trigonal Mn5HgS4Se2 (space group P3m1) was studied in SevenNet-0 (machine-learned potential), where its conventional cell volume equals 293.5 Å³, its number of atoms in the cell equals 12 and its volume per atom equals 24.46 Å³. Within HSE06, tetragonal InAlN2 (space group I-42d) is found to have a conventional cell volume of 202.2 Å³ and a number of formula units Z of 4. rhombohedral Ag6SnF12 (space group R-3) was studied in r²SCAN, where its conventional cell volume (hexagonal axes, 57 atoms) equals 862.4 Å³ and its volume per atom equals 15.13 Å³. Within r²SCAN, hexagonal Zr6PtSi2 (space group P-62m) is found to have a conventional cell volume of 180.4 Å³ and a number of atoms in the cell of 9.